Crystal  Symmetry  Case  Functional  Remark  Result
La2SbS5  Pbam  -  r2SCAN meta-GGA  -  formation enthalpy -1.68 eV per atom
Ga4SiO8  C2/m  holes  HSE06 with spin–orbit coupling  The holes are so heavy that they may hop rather than move in bands, which the calculation assumes  largest ratio of power factor to scattering time at room temperature 8.3 ×10¹⁰ W/(m K² s); largest ratio of power factor to scattering time at 600 K 13 ×10¹⁰ W/(m K² s); largest ratio of power factor to scattering time at 900 K 17 ×10¹⁰ W/(m K² s)
La₂Ta₃O₈S₂  Pnnm  interstitial hydrogen atom  r2SCAN with HSE06 band edges  -  unpaired electron number in the q = +1 state 0.00; unpaired electron number in the q = 0 state 1; unpaired electron number in the q = -1 state 0.00
P6/mmm ThNi2(10-11) on Fd-3m LaNi2(100)  -  -  r2SCAN+rVV10  -  work per unit area to separate the interface into two free surfaces 2.82 J/m²; shortest nearest-neighbour distance across the interface 2.39 Å; work function of ThNi₂ minus that of LaNi₂ -0.0887 eV
Y2MgNi16  R3m  (11-23) surface  r2SCAN meta-GGA  -  γ_surf 2.05 J/m²
La2NiIr3Si4  P-4m2  -  r2SCAN meta-GGA  -  5d orbital population per Ir atom (occupied states) 8.1; Ir 5d-band center vs. EF (occupied states) -3.25 eV; 3p orbital population per Si atom (occupied states) 2.8; Si 3p-band center vs. EF (occupied states) -3.84 eV
KC₂O₂N₅  P-1  -  r2SCAN meta-GGA  -  linear pressure coefficient of Eg -40.3 meV/GPa; computed hydrostatic deformation potential of the gap (dE_g/dlnV) 0.64 eV; computed dE_g^dir/d ln V 0.52 eV; bulk modulus (K) 15.8 GPa
Y₂Fe₂In  Cmmm  (010) biaxial strain, ε = -1.6%  r2SCAN meta-GGA  -  atomic volume 20.4 Å³ per atom